DFT (PBEsol) run on Zn3S2Se (P3m1, no. 156), (0001) biaxial strain, ε = -1.5% finished: strain perpendicular to the (0001) plane = 0.997 %
r2SCAN meta-GGA run on (100) CsSbClF3 surface (I-42m, no. 121), outermost layer a half layer of F, subsurface a half layer of F and Sb2Cl finished: azimuthally averaged tensile surface stress = 0.1 N/m
r2SCAN+rVV10 run on Rb2CoFeS4 (Fddd), at 300 K (remark: These force constants put the top of the spectrum at 394 cm⁻¹, where frozen waves give 440, so the fit is doubtful) finished: lattice thermal conductivity κL of an individual 100 nm crystallite along the a axis = 2.5 W/m-K, lattice thermal conductivity κL of an individual 100 nm crystallite along the b axis = 0.75 W/m-K, intragrain lattice thermal conductivity along c for a grain size of 100 nm = 0.44 W/m-K
r2SCAN meta-GGA run on Tl3AcAs2O6 (P-3m1, no. 164) finished: number of electrons in occupied 5f states per Ac atom = 0.6, occupied Ac 5f band centre relative to the VBM = -3.05 eV, number of electrons in occupied 4s states per As atom = 1.2, occupied As 4s band centre relative to the VBM = -7.36 eV, number of electrons in occupied 4p states per As atom = 1.8, occupied As 4p band centre relative to the VBM = -3.80 eV
r2SCAN meta-GGA run on SrCaCdO2Cl2 (Cm) finished: effective hole mass parallel to a = 2.1 mₑ, effective mass of holes in the b direction = 5.4 mₑ, hole effective mass perpendicular to the ab plane = 5.6 mₑ
r2SCAN meta-GGA run on jadeite (NaAlSi2O6) (C2/c) finished: volumetric mass density = 3.34 g/cm3, energy relative to competing phases = -6 meV per atom, cohesive energy = 6.11 eV atom⁻¹ [measured: density 3.33 g/cm³ (jadeite, calculated from X-ray cell)]
r2SCAN meta-GGA run on Ba2Pt3AgIn4 (P-4m2, no. 115) finished: ε1 at 633 nm = -7.6, ε″(633 nm) = 16
r2SCAN meta-GGA run on AgSnVO5 (C2/c, no. 15) (remark: has imaginary modes) finished: high-frequency dielectric constant = 4.41, index of refraction (n) = 2.10, refractive index anisotropy (Δn) = 0.126, normal-incidence reflectivity from ε∞ = 0.126, αel = 13.7 Å³ per formula unit, largest ωLO among the polar modes = 915 cm-1
r2SCAN+U run on Li3MnAl3O7 (R-3m, no. 166) finished: volumetric mass density = 3.73 g/cm3, energy relative to competing phases = 50 meV per atom
r2SCAN meta-GGA run on La2Ni4InGe3 (P-4m2, no. 115) finished: volumetric mass density = 7.87 g/cm3
r2SCAN meta-GGA run on Y4ZnS2 (Cmcm, no. 63) finished: computed band gap = 0.0 eV
r2SCAN meta-GGA run on TiTaSi2As2 (P4mm) finished: Im ε_inter at ħω = 3 eV = 24, Im ε_inter at ħω = 5 eV = 16